DFT results

YCuSe2 in Pnma
functional: DFT-r2SCAN
energy above hull (E_hull): 13 meV per atom
cohesive energy: 4.69 eV atom⁻¹
ρ: 5.49 g/cc
lab value: YCuSe2 (trigonal, P-3): density 5.57 g/cm³ (X-ray)

TlPdF6 in P-1
functional: DFT-r2SCAN
heat of formation: -1.70 eV atom⁻¹

Mo3Rh2Ir3 in Immm
functional: DFT-r2SCAN
Fermi-level DOS including spin-orbit effects: 0.69 per eV per atom

ZnIn3AsTe4 in P1
functional: r²SCAN+SOC
remark: The undoped crystal's own electrons and holes change the coefficient by 10 μV/K or more up to 10¹⁸ per cm³ at 900 K, and the second set's often at heavier doping and lower temperature too. Those values hang on the gap, and on giving electrons and holes the same relaxation time. r2SCAN usually makes a gap too narrow. HSE06 gives these bands a gap of 1.20 eV
thermoelectric power of the undoped crystal at 600 K with density-of-states scattering: -769 uV/K
thermoelectric power of the undoped crystal at 900 K with density-of-states scattering: -510 uV/K

ZrTeS in P3m1
functional: r²SCAN+rVV10
real part of the relative permittivity at 633 nm: -0.70
imaginary part of the dielectric function at 633 nm: 12

ZnSe (zinc(II) selenide) in P4_2/mnm, (001)-oriented surface, film 12.0 angstroms in thickness
functional: DFT-r2SCAN
surface electron affinity χ: 3.62 eV
lab value: ZnSe (cubic, F-43m): surface electron affinity 4.09 eV

Zr2Ni2P3 in C2/m
functional: DFT-r2SCAN
shear modulus: 81.0 GPa
Young's modulus: 208 GPa
Poisson ratio: 0.28
ρ: 6.19 g/cc
K: 160 GPa
elastic anisotropy index Aᵁ: 0.67

TlI-type silver(I) chloride
functional: DFT-r2SCAN
remark: elastically unstable
C11: 84.2 GPa
C12: 30.8 GPa
C13: 61.5 GPa
C22: 50.2 GPa
C23: 41.0 GPa
C33: 76.3 GPa

(001)-oriented Ni2GeSi surface in Pmn2_1, Ge termination above Ni
functional: DFT-r2SCAN
work function: 4.60 eV

NaBr(110) [Fm-3m]/Ge(110) [Fd-3m] interface, fit 3
functional: r²SCAN+rVV10
interface separation energy: 0.589 J/m2
shortest nearest-neighbor distance across the interface: 2.77 Å
interface dipole potential: -1.42 eV

AgCuInGaTe4 in I-4, Sr_Ag, at the defect's most favorable μ limit
functional: r²SCAN+rVV10 with HSE06 band edges
E_f(q = +1, E_F = E_VBM): 1.20 eV
E_f(q = 0, E_F = E_VBM): 2.30 eV
E_f(q = -1, E_F = E_VBM): 3.64 eV

MgZn2-type YRe2
functional: r²SCAN+rVV10
shear modulus: 57 GPa
Young's modulus: 156 GPa

CaSb2Te4 in R-3m
functional: r²SCAN+rVV10
vacuum level offset ΔE_vac between the two sides of an isolated layer: 0.00 eV

Pb2(SO4)F2 (lead fluoride sulfate) in C2/c, V_O, 8f lattice site located at -0.01, 0.26, 0.61
functional: DFT-HSE06
remark: further charges may be stable
(2+/0) charge transition level above the VBM: 1.62 eV
(2+/0) charge transition level below the CBM: 3.43 eV

LuIn2S4 in Imma
functional: r²SCAN+rVV10
ρ: 5.23 g/cc
E_hull (compound itself excluded from the hull): 95 meV per atom
cohesive energy: 4.39 eV atom⁻¹
DOS at E_F: 0.34 per eV per atom

Pd2AlSn4 in R-3m
functional: DFT-r2SCAN
shortest Pd–Al distance: 2.53 Å
shortest Pd–Sn distance: 2.76 Å

Cu2BeSiS4 in I-42m, Si vacancy
functional: r²SCAN with HSE06 band edges
remark: further charges may be stable
(0/-) charge transition level above the VBM: 0.89 eV
(0/-) charge transition level below the CBM: 1.82 eV
(-/2-) charge transition level above the VBM: 1.39 eV
(-/2-) charge transition level below the CBM: 1.32 eV
(2-/3-) charge transition level above the VBM: 1.86 eV
(2-/3-) charge transition level below the CBM: 0.85 eV

Ba7Tl3O2 in Cmmm
functional: DFT-r2SCAN
net magnetic moment μ: 0.05 μB/atom

K4CdBr6 in R-3c
functional: r²SCAN+rVV10
rms displacement of K along c at 298 K: 0.165 Å
rms displacement of K perpendicular to c at 298 K: 0.177 Å
rms displacement of Cd along c at 298 K: 0.128 Å
rms displacement of Cd perpendicular to c at 298 K: 0.134 Å
rms displacement of Br along c at 298 K: 0.151 Å
rms displacement of Br perpendicular to c at 298 K: 0.156 Å

Na3RuO4 in C2/m
functional: DFT-r2SCAN
m_e* (DOS): 9.9 mₑ
conduction-band effective DOS at 300 K: 7.8e+20 cm^-3
energy separation to the next conduction band of the same spin: 0.01 eV
hole eff. mass: 23 mₑ
density of states effective mass of holes: 12 mₑ
effective valence band density of states (300 K): 1.1e+21 cm^-3

CaLa4Pt4 in I4/m
functional: DFT-r2SCAN
density of states at the Fermi energy: 0.69 per eV per atom

FeSb3(PO4)4 in Pm
functional: DFT-HSE06
maximum absolute local magnetic moment on Fe (atomic-sphere integration): 3.95 μB
maximum absolute local magnetic moment on O (atomic-sphere integration): 0.12 μB

Ca8Ni2Zn in Cm
functional: DFT-r2SCAN
V/N: 30.5 Å³/atom

CoTi2O2(PO4)2 in P21/c
functional: r²SCAN+U
shear modulus: 57.1 GPa
Young's modulus: 145 GPa
Poisson ratio: 0.27
ρ: 3.60 g/cc
K: 96.7 GPa
elastic anisotropy index Aᵁ: 0.73